Formula  Space group  Theory  Remark  Result
Lu2Zr2O7  Amm2, No. 38  r²SCAN  -  total magnetic moment 0.00 μB per formula unit
NaNi2GaO6  Pmm2, No. 25  r²SCAN+U+rVV10  -  net moment 0.00 μB/formula unit
Ca4GeN4  I-4  r²SCANh  -  total spin moment 0.00 μB per formula unit
Si2O3Br2  I213, No. 199  r²SCAN  -  magnetic moment 0.00 μB/formula unit
Sr-122 (SrFe2As2)  I4/mmm, No. 139  BLYP  in its own antiferromagnetic order  magnetic moment per formula unit 0.00 μB
SiNF  Pca21, No. 29  r²SCAN  -  total magnetic moment 0.00 μB per formula unit
AsN  P213  r²SCAN+rVV10  -  total magnetic moment 0.00 μB per formula unit
LuCoGa5  P4/mmm, No. 123  r²SCAN  -  total magnetic moment 0.00 μB/formula unit
K3Cu3FeF12  R-3, No. 148  r²SCAN  -  total spin moment 0.00 μB/formula unit
InGa2S3  Cm, No. 8  HSE  -  net moment 0.00 μB/formula unit
Ti2MoC3  Immm, No. 71  r²SCAN  -  net moment 0.00 μB per formula unit
Ba4PtAg  C2/c, No. 15  r²SCAN+rVV10  -  magnetic moment 0.41 μB per formula unit